ScZn$_{2}$Ge (P4/mmm) was studied in r2SCAN, where its unit cell volume equals 65.44 Å³ and its number of formula units Z equals 1.